Computed values

SCAN predicts that MgCa2Se3 [P-3m1, No. 164] has a m_e* of 0.43 m_0.
r2SCAN+rVV10 gives NbMnTe2 [Cmce, No. 64] a size of the spin moment per manganese atom with spin-orbit interaction included of 3.46 Bohr magnetons and a size of the spin moment per niobium atom with spin-orbit interaction included of 0.66 Bohr magnetons.